formula; space group; system; method; γ [mJ/(mol K²)]
Mo3Co; C2/m, monoclinic; -; PBEsol+DMFT; 24.548
infinite-layer CuCaO2; -; -1.5% uniaxial strain along [110]; PBEsol+DMFT; 3.632
V3S2Se3Te; Cm, monoclinic; -; PBEsol+DMFT; 45.369
NiGe (nickel germanide); P213, cubic; -2% uniaxial strain along [111]; PBEsol+DMFT; 1.216
AgNi2Co2Nb; Imm2, orthorhombic; -; PBEsol+DMFT; 30.972
Al3CuNi3; R3m, rhombohedral; -; PBEsol+DMFT; 17.199
NiFeHf4As2; Pm, monoclinic; -; PBEsol+DMFT; 14.904
Al3Cu8CoTi4; P4/mmm, tetragonal; -1.6% biaxial strain in the (001) plane; PBEsol+DMFT; 58.34